Within r²SCAN+rVV10, ordered Zr$_{0.5}$Ti$_{0.5}$Bi$_2$ in I422, no. 97 is found to have a N(E$_F$) including spin-orbit coupling of 0.49 per eV per atom.

Within r²SCAN+rVV10, La$_2$YSb$_3$ in Immm, no. 71 is found to have a N(E$_F$) including spin-orbit coupling of 0.11 per eV per atom.

HfCuGe in I4/mmm, no. 139 was studied in r2SCAN, where its N(E$_F$) including spin-orbit coupling equals 0.24 per eV per atom.

Mg$_3$AgAu$_{12}$ in P4/mmm, no. 123 was studied in r2SCAN, where its N(E$_F$) including spin-orbit coupling equals 0.30 per eV per atom.

Within r2SCAN, VFeCoPt in Pmmm is found to have a N(E$_F$) including spin-orbit coupling of 0.53 per eV per atom and a cohesion energy calculated with SO coupling of 5.07 eV/atom.

Ca$_3$Pt$_3$Ge in C2/m, no. 12 was studied in r2SCAN, where its N(E$_F$) including spin-orbit coupling equals 0.42 per eV per atom.

Within r²SCAN+rVV10, Ba8IrPt3 in R-3m is found to have a N(E$_F$) including spin-orbit coupling of 0.47 per eV per atom.

BiCoRuO6 in P312 was studied in r²SCAN+U, where its N(E$_F$) including spin-orbit coupling equals 0.21 per eV per atom.

Within r²SCAN+U, AgCu$_2$SnF$_8$ in C2/m, no. 12 is found to have a N(E$_F$) including spin-orbit coupling of 0.51 per eV per atom.

Ca$_2$Ag$_3$Sn$_2$ in C2/m, no. 12 was studied in r2SCAN, where its N(E$_F$) including spin-orbit coupling equals 0.25 per eV per atom.

Within r2SCAN, Sr$_2$RhPtSn$_4$ in Amm2, no. 38 is found to have a N(E$_F$) including spin-orbit coupling of 0.37 per eV per atom.

Within r2SCAN, TaRhCu in Ama2, no. 40 is found to have a N(E$_F$) including spin-orbit coupling of 0.43 per eV per atom and a cohesion energy calculated with SO coupling of 5.88 eV/atom.